* FeNiCu₂ in I4̄m2: EAM (force field) cell volume (Z = 2) 93.31 Å³
* BaMn2N2 in Pnma: r2SCAN meta-GGA unit cell volume (Z = 4) 306.0 Å³
* LuRu in Pm3̄m: r2SCAN meta-GGA unit cell volume 36.35 Å³, number of atoms in the cell 2, volume per atom 18.17 Å³
* Pt3Hg in Pm-3m: SCAN cell volume (Z = 1) 63.89 Å³
* InSiS3 in P-31m: r2SCAN+D3(BJ) volume of the unit cell (Z = 2) 217.4 Å³
* GaBNSb in Cm: HISS cell volume (8 atoms) 117.0 Å³
* Pd₂AuAl in P4/mmm: SG4 conventional cell volume 59.19 Å³, number of atoms in the cell 4
* Sc₄Ni₄Ga₃Si in P2/m: PET-OMat-S (machine-learned potential) conventional cell volume (12 atoms) 181.1 Å³